First-principles data

- LaI3 (P-62m): DFT-r2SCAN unit-cell volume 1266 Å³, number of atoms in the cell 20
- cubic IrPtGe (F-43m): DFT-PBEsol cell volume V 190.1 Å³, number of atoms in the cell 12
- orthorhombic Si2N2O (Imm2): DFT-PBE unit-cell volume (Z = 2) 122.8 Å³
- tetragonal Ru2VIn (P4/mmm): DFT-r2SCAN unit-cell volume (4 atoms) 59.52 Å³